Compound & Symmetry & Case & Theory & Width of the defect's emission band at half its height, at 300 K [eV] & Defect's Huang-Rhys factor \\
\hline
cinnabar (HgS) & P3221 & Cu on Hg's site & the study of a defect (r2SCAN+rVV10, along one configuration coordinate) & 0.31 & 18.0 \\